We ran r²SCAN on hexagonal CrPrGe3 (P6_3/mmc, #194) and found that its formation energy is -0.4 eV/atom.
When triclinic SrP15 (P-1, #2) is calculated with r2SCAN+rVV10 (remark: metallic, and in good metals electrons carry most of the heat), the bulk over shear modulus is 1.70, the longitudinal sound speed is 4.54 km/s, the transverse sound speed is 2.60 km/s, the mean sound speed is 2.89 km/s, the Debye temperature is 311 K and the minimum lattice thermal conductivity is 0.71 W/(m K).
When orthorhombic Zn5Pd6Hf (Cmmm, #65) is calculated with r²SCAN, the resistivity times mean free path along worst axis is 38.3 ×10⁻¹⁶ Ω m².
We ran r²SCAN on monoclinic InCoLa4 (C2/m, #12) and found that its formation energy is -0.3 eV/atom.
When tetragonal Ag5MgSr (I-4m2, #119) is calculated with r²SCAN, the bulk modulus is 66 GPa.
We ran Stillinger-Weber (force field) on rhombohedral ordered Cd0.5Zn0.5S0.25Se0.75 (R3m, #160) and found that its elastic constant C44 is 28.93 GPa, its Poisson's ratio (Hill average) is 0.284, its longitudinal speed of sound in a polycrystal is 4.503 km/s, its transverse speed of sound in a polycrystal is 2.475 km/s and its elastic Debye temperature is 283.4 K.
We ran MACE-MPA-0+D3(BJ) (machine-learned potential) on Se4O9 (R-3) and found that its lowest optical phonon at the zone centre (negative if imaginary) is 61.48 cm⁻¹.
We ran r2SCAN+rVV10 on orthorhombic MoO2F5 (Immm, #71) and found that its energy above hull is 210 meV/atom, its cohesive energy is 3.99 eV/atom and its density is 3.07 g/cm³.
We ran r2SCAN, quasi-harmonic to first order on orthorhombic HfCa2O4 (Pbca, #61) and found that its mean linear thermal expansion at 300 K by r2SCAN is 7.4 10⁻⁶/K, its mean linear thermal expansion from 300 to 1000 K by r2SCAN is 8.7 10⁻⁶/K, its mean Grüneisen parameter at 300 K by r2SCAN is 1.22 and its thermal pressure coefficient at 300 K by r2SCAN is 2.98 MPa/K.
When tetragonal Sc2Y2Ge2N (I4/mmm, #139) is calculated with HSE, the formation energy is -1.3 eV/atom.
We ran HSE on trigonal AlAgSrF6 (P-31c, #163) and found that its calculated band gap is 5.1 eV.
We ran r²SCAN on YGe3N3 (P6322) and found that its calculated band gap is 0.1 eV.
When orthorhombic PuI2Cl (Immm, #71) is calculated with r2SCAN+rVV10, the energy above hull is 56 meV/atom, the cohesive energy is 3.71 eV/atom, the density is 5.52 g/cm³ and the formation energy with spin-orbit coupling is -1.692 eV/atom.
When ZrGa2Si (P4/mmm) is calculated with GGA-PBEsol (remark: doubtful), the lowest optical phonon at the zone centre (negative if imaginary) is -132.5 cm⁻¹.
We ran r2SCAN+rVV10 with HSE06 band edges on O on P's site in Ba2GeP2 (P21/c) (site 4e at 0.24 0.6 0.66, in the growth that favours it most) and found that its formation energy with Fermi level at valence band top (charge +1) is 1.08 eV, its formation energy with Fermi level at valence band top (charge -1) is 2.08 eV, its formation energy with Fermi level at valence band top (charge -2) is 3.27 eV and its formation energy with Fermi level at valence band top (charge -3) is 4.53 eV.
When monoclinic CuPt4NiCo4 (Cm, #8) (at a pressure of 3 GPa) is calculated with GGA-PBEsol, the longest distance from Ni to its first shell of neighbours is 2.762 Å and the change in volume is -1.206 %.
We ran r2SCAN+rVV10 on Sr4AsPBr2 (P2/m) and found that its energy above hull is 1 meV/atom, its cohesive energy is 4.01 eV/atom and its density is 4.01 g/cm³.
We ran r2SCAN with HSE06 band edges on interstitial In in cubic InN (F-43m, #216) (in equilibrium with the competing phases the host would decompose into) (remark: further charges may be stable) and found that its formation energy with Fermi level in mid gap is 1.94 eV.
When triclinic AgGd3O6 (P-1, #2) is calculated with r²SCAN, the distance to the next valence band of its spin is 0.14 eV.
When cubic Ir6Sc2P (Fm-3m, #225) is calculated with r²SCAN, the interband ε2 (0.5 eV) is 77, the interband ε2 (0.75 eV) is 24, the interband ε2 (1 eV) is 18, the interband ε2 (1.25 eV) is 24, the interband ε2 (1.5 eV) is 26 and the interband ε2 (2 eV) is 34.
When YMgPd4Ga2 (P4/mmm) is calculated with r²SCAN, the width of hyperbolic range is 0.00 eV and the mean interband ε2 from 800 to 2500 nm is 17.
We ran GGA-PBEsol on SrHfO3 (C2/m) (remark: without LO-TO splitting) and found that its highest zone-center phonon is 650 cm-1.
When a neutral Y vacancy in tetragonal Os3CoY2Si4 (P-4m2, #115) is calculated with r²SCAN, the change of the net moment by a vacancy is 0.00 μB.
When tetragonal Ba2HFCl2 (P-4m2, #115) is calculated with HSE12, the bulk modulus is 40 GPa.